First-principles data

Calculations on tetragonal TiMn2Rh3 (P4/mmm) with r2SCAN meta-GGA yield an elastic modulus c11 of 291 GPa, an elastic modulus c12 of 149 GPa, an elastic modulus c13 of 129 GPa, an elastic modulus c33 of 276 GPa, an elastic modulus c44 of 93.3 GPa and an elastic modulus c66 of 106 GPa.

With r2SCAN meta-GGA, we obtain for orthorhombic BaSmCuS3 (Cmcm) an electron effective mass along a of 0.36 m₀, an effective electron mass in the b direction of 0.85 m₀ and an electron mass parallel to the c-axis of 0.94 m₀.

Calculations on GeSb2Te4 (R3m) with HSE06 hybrid DFT yield a theoretical direct band gap of 0.43 eV and a theoretical electronic band gap E_g with SOC included of 0.00 eV.

Calculations on triclinic CsPb2HgBr8 (P-1) with r2SCAN+rVV10 yield a magnetic moment of 0.01 μB per atom.

Calculations on orthorhombic WCoB (Pnma) with r2SCAN with the coupling to phonons yield a r2SCAN Sommerfeld coefficient of 1.39 mJ/(mol K²).

Calculations on cubic ZrRuNiIn (F-43m) with DFT (PBEsol) yield a cell volume per atom of 15.9 Å^3/atom.

Calculations on Cs3NaTi2Cl9 (C2/m) with r2SCAN+U+rVV10 yield a magnetic moment of 0.00 μB per atom.

Calculations on non-crystalline Sn-In-O (cation ratio Sn:In = 79:21) with r2SCAN+rVV10 (remark: a learned potential made the glass) yield a high-frequency dielectric constant of 4.38 and a static dielectric constant of 16.0.

Calculations on orthorhombic Cu2CdGeSe4 (Pmn2_1) with r2SCAN meta-GGA (remark: may be too low, without LO-TO splitting) yield a frequency of the highest phonon mode of 278 cm⁻¹.

With r2SCAN meta-GGA, we obtain for tetragonal NbCo4P2 (P4_2/mnm) a theoretical energy band gap of 0.00 eV.

With r2SCAN+rVV10, we obtain for the PrMg2(111) [Fd-3m]/indium monoselenide (0001) [R3m] interface a minimum atom–atom distance between film and substrate of 2.57 angstrom and an interface dipole potential step ΔV of -1.84 eV.

Calculations on Hf_Ga in non-crystalline gallium-oxygen (40 at.% Ga and 60 at.% O) (mean over sites, Fermi level at the valence band's top, against hcp Hf and α-Ga) with r2SCAN meta-GGA (remark: the same calculation in HSE06 failed its lab check; a learned potential made the glass) yield an E_f (q = +1) of -5.95 eV and an E_f (q = -1) of 0.26 eV.

Calculations on As_Ge in orthorhombic TiRuGe (Pnma) (1 in 8) with optB88-vdW (remark: doubtful: it includes the strain energy of another functional's geometry) yield an energy of substitution of -0.46 eV.

With r2SCAN+rVV10, we obtain for Co_Mg in cubic Mg3N2 (1 in 24) a total spin magnetic moment of the cell of 3 μ_B and a highest spin moment of any atom of 2.352 μ_B.

With r2SCAN meta-GGA, we obtain for rhombohedral MgCuGa2 (R3m) an absorption cross section per unit volume of a small sphere in water from 400 to 700 nm of 13 μm²/μm³ and an absorption cross section per unit volume of a small sphere in water from 700 to 1350 nm of 4.2 μm²/μm³.

With r2SCAN+rVV10 with HSE06 band edges, we obtain for a Ti3B4(001) [Immm]/CaPtO3(011) [Cmcm] Schottky contact (remark: this method failed a lab check: a barrier's change between two metals on one substrate) an electron barrier height of 1.48 eV and a hole barrier height of 1.63 eV.